Q: What does r2SCAN give for Ba3Pd2O5 (Immm)?
A: The mass per unit volume is 6.94 g/cm3 and the energy of cohesion is 4.88 eV/atom.

Task: estimate the r²SCAN+rVV10 result for CdCl<sub>2</sub>O<sub>6</sub> (#43).
Answer: mass per unit volume 4.02 g/cm3, signed distance to the hull of all other phases (positive above) 220 meV per atom and energy of cohesion 2.64 eV/atom

Task: estimate the vdW-DF-cx result for MoNCl (#12).
Answer: mass per unit volume 4.91 g/cm3, signed distance to the hull of all other phases (positive above) 238 meV per atom and DOS at E<sub>F</sub> 0.50 per eV per atom

Q: What does PBEsol give for Ta<sub>2</sub>Ba<sub>3</sub>RaO<sub>9</sub> (#150)?
A: The mass per unit volume is 7.46 g/cm3.

Q: What does r2SCAN give for IrNiLuB (#1)?
A: The mass per unit volume is 12.98 g/cm3, the signed distance to the hull of all other phases (positive above) is 26 meV per atom, the energy of cohesion is 6.27 eV/atom and the DOS at E<sub>F</sub> is 0.49 per eV per atom.

Task: estimate the r²SCAN+U result for Al<sub>5</sub>CrO<sub>12</sub>H<sub>6</sub> (#8).
Answer: mass per unit volume 3.26 g/cm3 and signed distance to the hull of all other phases (positive above) 11 meV per atom

Q: What does r2SCAN give for KICl<sub>4</sub> (#140)?
A: The mass per unit volume is 2.66 g/cm3, the signed distance to the hull of all other phases (positive above) is -59 meV per atom and the energy of cohesion is 2.21 eV/atom.

Task: estimate the r2SCAN result for K<sub>2</sub>NbO<sub>4</sub>H (#7).
Answer: mass per unit volume 3.65 g/cm3, signed distance to the hull of all other phases (positive above) 7 meV per atom and energy of cohesion 5.00 eV/atom

Task: estimate the r2SCAN result for UBaNa<sub>7</sub>P (#129).
Answer: mass per unit volume 2.54 g/cm3, signed distance to the hull of all other phases (positive above) 64 meV per atom and energy of cohesion 2.08 eV/atom

Q: What does r2SCAN give for Cs2LiScF6 (No. 225)?
A: The mass per unit volume is 4.44 g/cm3 and the energy of cohesion is 4.78 eV/atom.

Q: What does r2SCAN give for TcP<sub>3</sub> (#62)?
A: The mass per unit volume is 5.14 g/cm3, the signed distance to the hull of all other phases (positive above) is -3 meV per atom and the energy of cohesion is 4.63 eV/atom.

Task: estimate the r²SCAN+U result for CsRb2MnO4 (I-42m).
Answer: mass per unit volume 4.08 g/cm3

Task: estimate the r2SCAN result for AlAuS<sub>2</sub> (#122).
Answer: mass per unit volume 5.74 g/cm3, signed distance to the hull of all other phases (positive above) 146 meV per atom and energy of cohesion 3.94 eV/atom

Task: estimate the r2SCAN result for NiThAs<sub>2</sub> (#129).
Answer: mass per unit volume 9.37 g/cm3, signed distance to the hull of all other phases (positive above) 52 meV per atom, energy of cohesion 5.07 eV/atom and DOS at E<sub>F</sub> 0.85 per eV per atom

Task: estimate the r2SCAN result for SnRhMgLu (#216).
Answer: mass per unit volume 9.36 g/cm3, signed distance to the hull of all other phases (positive above) 133 meV per atom and energy of cohesion 4.26 eV/atom

Q: What does r²SCAN+rVV10 give for CdAg<sub>2</sub>Lu<sub>2</sub>Se<sub>5</sub> (#12)?
A: The mass per unit volume is 7.77 g/cm3, the signed distance to the hull of all other phases (positive above) is 51 meV per atom and the energy of cohesion is 4.22 eV/atom.

Task: estimate the r2SCAN result for OsAc<sub>2</sub>Te (#166).
Answer: mass per unit volume 9.55 g/cm3, energy of cohesion 5.04 eV/atom and DOS at E<sub>F</sub> 0.297 per eV per atom

Q: What does r²SCAN+rVV10 give for CoPaGeH<sub>2</sub> (#187)?
A: The mass per unit volume is 10.57 g/cm3, the signed distance to the hull of all other phases (positive above) is -50 meV per atom, the energy of cohesion is 4.61 eV/atom and the DOS at E<sub>F</sub> is 0.22 per eV per atom.

Task: estimate the r²SCAN+rVV10 result for TlNa<sub>3</sub>Br<sub>4</sub> (#221).
Answer: mass per unit volume 4.17 g/cm3, signed distance to the hull of all other phases (positive above) 68 meV per atom and energy of cohesion 2.98 eV/atom

Q: What does r2SCAN give for VW2B4 (Immm)?
A: The mass per unit volume is 11.80 g/cm3, the signed distance to the hull of all other phases (positive above) is 33 meV per atom, the energy of cohesion is 6.99 eV/atom and the DOS at E<sub>F</sub> is 0.30 per eV per atom.

Task: estimate the r²SCAN+rVV10 result for NbInHg<sub>2</sub>F<sub>6</sub> (#146).
Answer: mass per unit volume 6.82 g/cm3, signed distance to the hull of all other phases (positive above) 34 meV per atom, energy of cohesion 4.01 eV/atom and DOS at E<sub>F</sub> 0.07 per eV per atom

Q: What does r²SCAN+rVV10 give for PbHgNa<sub>2</sub> (#225)?
A: The mass per unit volume is 7.54 g/cm3, the signed distance to the hull of all other phases (positive above) is 92 meV per atom, the energy of cohesion is 1.68 eV/atom and the DOS at E<sub>F</sub> is 0.51 per eV per atom.

Task: estimate the PBE result for V<sub>5</sub>B<sub>4</sub>S<sub>4</sub> (#12).
Answer: mass per unit volume 4.72 g/cm3, signed distance to the hull of all other phases (positive above) 44 meV per atom, energy of cohesion 5.79 eV/atom and DOS at E<sub>F</sub> 0.41 per eV per atom

Task: estimate the r²SCAN+D4 result for (C<sub>4</sub>H<sub>5</sub>O<sub>2</sub>N<sub>3</sub>)(NH<sub>3</sub>) (#1).
Answer: mass per unit volume 1.56 g/cm3